First-principles data

NiPtF$_{6}$ (space group R$\bar{3}$) / PBEsol / net magnetic moment μ: 0.25 Bohr magnetons per atom [experimental value: saturation moment per atom 0.136 μB (LiSbF6 type, 4.2 K, magnetization vs 1/H)]
Ca$_{5}$Ag$_{4}$ (space group C2/m) / r2SCAN / C44: 20.6 GPa / C55: 19.2 GPa / C66: 16.3 GPa / C15: -3.7 GPa / C25: 1.9 GPa / C35: -7.7 GPa